Computed values

Compound	Symmetry	Theory	Result
tetragonal KCd<sub>2</sub>AlS<sub>4</sub>	I-42m, No. 121	PET-OMat-S+D3(BJ) (machine-learned potential)	cell volume (Z = 2) 379.9 Å³; volume per atom 23.74 Å³
orthorhombic SrPbTi<sub>2</sub>O<sub>6</sub>	Imm2, No. 44	SevenNet-0 (machine-learned potential)	volume of the conventional unit cell (Z = 2) 253.2 Å³
trigonal potassium tellurite	P-3, No. 147	DFT-HSE06	volume of the unit cell (12 atoms) 247.8 Å³
tetragonal TiGeTe	P4/nmm, No. 129	DFT-PBEsol	unit cell volume 112.6 Å³; number of atoms in the cell 6; volume per atom 18.77 Å³
rhombohedral Cl3NaNi	R-3	DFT-HSE06	unit-cell volume (hexagonal axes) 649.5 Å³; number of formula units Z 6
cubic ScNbCo<sub>4</sub>	F-43m, No. 216	MACE-MPA-0 (machine-learned potential)	cell volume V 317.0 Å³; number of formula units Z 4; volume per atom 13.21 Å³
rhombohedral Zn<sub>2</sub>SeTe	R-3m, No. 166	DFT (LDA)	cell volume V (hexagonal axes) 241.0 Å³; number of formula units Z 3
orthorhombic LiAuB<sub>2</sub>C<sub>2</sub>	Imm2, No. 44	DFT-PBEsol	cell volume V (Z = 4) 227.5 Å³; volume per atom 9.479 Å³
cubic TiAuCuZn	F-43m, No. 216	r2SCAN+SOC	conventional cell volume (Z = 4) 234.7 Å³; volume per atom 14.67 Å³
rhombohedral trimanganese silicide	R-3m, No. 166	PET-OMat-S (machine-learned potential)	unit-cell volume (hexagonal axes, Z = 3) 139.9 Å³; volume per atom 11.66 Å³
trigonal WMoN<sub>2</sub>	P3m1, No. 156	DFT (LDA)	cell volume V 77.88 Å³; number of formula units Z 2
Rh6In5Al	Cmmm	DFT-r2SCAN	cell volume V 382.8 Å³; number of atoms in the cell 24